First-principles data

| Formula | Space group | Case | Functional | Remark | Result | expt. |
|---|---|---|---|---|---|---|
| Rb₂LiFeCl₆ | Fm3̄m | - | r²SCAN+U | - | density of states effective mass for electrons 8.9 m0; effective density of states in the conduction band at 300 K 6.7e+20 cm⁻³; energy offset of the next same-spin conduction band 0.00 eV; effective mass of holes 1.9 m0; effective hole mass for density of states calculations 3.6 m0; effective density of states at the valence band edge at 300 K 1.7e+20 cm⁻³ | - |
| Mn₂PdN | R3̄m | - | DFT-r2SCAN | - | mean Bader atomic volume of manganese 9.9 Å^3; mean Bader atomic volume of palladium 18.6 Å^3; mean Bader atomic volume of nitrogen 10.4 Å^3 | - |
| CsRbBr₂ | P6̄m2 | - | PET-MAD-S 1.6 (machine-learned potential) | - | volume 44.9 Å³/atom | - |
| BaAg₄Cd | P6̄m2 | - | DFT-r2SCAN | - | volume 23.4 Å³/atom | - |
| melt-quenched amorphous germanium-antimony-tellurium-selenium (50 at.% Ge, 5 at.% Sb, 18 at.% Te and 27 at.% Se) | - | - | r²SCAN+rVV10 | a learned potential made the glass | mass density ρm 5.14 g cm⁻³ | - |
| LaCoAl₁₁ | C2/m | - | DFT-r2SCAN | - | volume 16.8 Å³/atom | - |
| Sc₂GaAl₃ | Fmmm | - | DFT-r2SCAN | - | distance between the nearest gallium and aluminum atoms 2.53 Å; distance between the nearest scandium and aluminum atoms 3.00 Å | - |
| Ir₅Sn₂ | P4/mmm | - | MACE-MPA-0 (machine-learned potential) | - | volume 17.4 Å³/atom | - |
| GdGaF₆ | R3̄ | - | DFT-r2SCAN | - | 4p orbital population per Ga atom (occupied states) 0.5; centre of gravity of the occupied Ga 4p states with respect to the top of the valence band -3.13 eV; 2p orbital population per F atom (occupied states) 5.6; centre of gravity of the occupied F 2p states with respect to the top of the valence band -1.54 eV | - |
| TiNb₂V₂N₅ | P3m1 | - | DFT-r2SCAN | - | electronic density of states near the Fermi level (within about 0.2 eV) 0.301 states/eV per atom | - |
| 2H-gallium(II) sulfide | - | - | r²SCAN+rVV10 | - | pressure coefficient of the highest-frequency mode 5.1 cm-1/GPa; mode Grüneisen parameter γ(ω_max) 0.38; minimum mode Grüneisen parameter for frequencies at or above 50 cm-1 -0.2; bulk modulus B 27 GPa | bulk modulus = 37 GPa |
| GeO₂ (germanium dioxide) | Pbca | - | DFT-r2SCAN | - | formation energy from the elements -1.76 eV atom⁻¹ | GeO2 (phase not stated): formation enthalpy = -580 kJ/mol (298 K) |
| CuAlTe₂ (copper aluminum ditelluride) | I4̄2d | - | r²SCAN+rVV10 with the gap of HSE06, with independent particles | - | imaginary refractive index k of the film at 365 nm 1.14; optical constant n of the film at a wavelength of 365 nm 3.63 | - |
| K₂MnV₂O₇ | P4̄2₁m | - | r²SCAN+U | - | B0 39 GPa | - |
| Zr₅Co₂Pt | I4/mcm | - | DFT-r2SCAN | - | reflectance (λ = 450 nm) 55 %; reflectance (λ = 550 nm) 57 %; reflectance (λ = 633 nm) 60 %; reflectance (λ = 650 nm) 61 % | - |
| Ta₅NbW₄ | P4/mmm | - | DFT-r2SCAN | - | interband ε2 at 3 eV 18; interband ε2 at 5 eV 22 | - |
| MgIn₂(BO₃)₂ | P1̄ | temperature: 600 K | DFT-r2SCAN | - | median group velocity vg of the heat carriers in the most thermally resistive direction 1.5 km s⁻¹; τ_median of heat carriers along the axis of smallest κ 3.6 ps | - |
| Li₂LaSbTe₃S | Pm | - | rVV10 | doubtful | effective mass of electrons 0.27 m0 | - |
| CaMg₁₅Ge₁₆AsN₃₁ | P1 | - | DFT-r2SCAN | - | theoretical band gap Eg 2.41 eV | - |
| MgCdS₂ | P4̄m2 | negative charge carriers (e⁻) | HSE06 + SOC | - | Seebeck coefficient at 300 K and a carrier concentration of 1e+18 cm⁻³ -306 μV/K; Seebeck coefficient at 300 K and a carrier concentration of 1e+19 cm⁻³ -130 μV/K; Seebeck coefficient at 300 K and a carrier concentration of 1e+20 cm⁻³ -34 μV/K | - |
| CaLaNS | R3m | - | r²SCAN shifted to the HSE06 gap | - | optical absorption edge at 1 μm⁻¹ (direct transitions only) 2.97 eV; theoretical absorption threshold measured from the band-gap energy 0.08 eV; optical absorption edge at 10 μm⁻¹ (direct transitions only) 3.44 eV; direct contribution to the absorption coefficient at 589 nm 0.00 per μm; ideal solar cell efficiency for a 0.5 μm thick absorber with direct absorption only 4.7 % | - |
| Sr₂RuNbO₆ | I4/m | - | DFT-r2SCAN | - | volume 12.6 Å³/atom | - |
| Cs₃Mo₂Cl₉ | P6₃/mmc | - | r²SCAN+U+rVV10 and HSE06 | - | static dielectric constant κ 5.3 | - |
| Ca3Co(CN)3 | P63/m | - | DFT-r2SCAN | - | ω_max 1800 cm^-1; phonon band center 457 cm^-1; Debye characteristic temperature from the first moment of the phonon spectrum 877 K; maximum phonon gap 1023 cm^-1; zero-point energy 85.0 meV atom⁻¹; isochoric specific heat capacity (298 K) 0.700 kJ/(kg K) | - |